## TlCuSe in P4/nmm
HSEsol results
heat of formation: -0.33 eV/atom
experiment: formation enthalpy -81.37 kJ/mol (298 K, EMF)

## Na2ZnSiSe4 in I-42m
r2SCAN meta-GGA results
density ρ: 4.16 g/cm3
cohesive energy: 3.24 eV/atom

## B3 C1 K1 in Pnma
r2SCAN meta-GGA results
density ρ: 2.85 g/cm3
cohesive energy: 5.29 eV/atom

## titanium technetium osmium antimonide TiTcOsSb in P4/nmm
r2SCAN+rVV10 results
density ρ: 12.32 g/cm3
energy above the convex hull of competing phases: 77 meV/atom
cohesive energy: 6.05 eV/atom
DOS at the Fermi level: 0.03 per eV per atom